At the HSE06+D3 level, CuSbS3 (R-3, #148) shows a total magnetic moment per formula unit of 0.00 μB.
According to AM05+SOC, Ni3In (P63/mmc) (remark: other calculations of this phase find no net moment) has a net moment of 0.52 μB/formula unit.
According to DFT-LDA, TaMnRh6 (P4/mmm, #123) (remark: other calculations of this phase find no net moment) has a M_tot of 2.65 μB per formula unit.
At the r²SCAN+rVV10 level, KCuZnTe2 (I-4m2) shows a magnetic moment per formula unit of 0.00 μB.
At the WC level, Co3Au3Sn2 (Amm2, #38) (remark: another spin order may be lower) shows a magnetic moment of 4.15 μB per formula unit.
At the optB86b-vdW level, ZrTe3 (P21/m, #11) shows a magnetic moment of 0.00 μB/formula unit.
At the DFT (r2SCAN) level, BaCaBi2 (Imm2, #44) shows a total spin moment per formula unit of 0.00 μB.
At the DFT (r2SCAN) level, NiRh2Te2 (Ibam) shows a total magnetic moment of 0.00 μB per formula unit.
At the DFT (r2SCAN) level, alpha-Ag3VO4 shows a total magnetic moment per formula unit of 0.00 μB.
At the DFT (PBE) level, RbClO3 (R3m, #160) shows a magnetic moment of 0.00 μB/formula unit.
According to DFT (r2SCAN), Mn3AuN (P-4m2) has a total spin moment of 0.00 μB per formula unit.
According to HSE06+D3, Cd4ZnTe5 (R3m, #160) has a net moment per formula unit of 0.00 μB.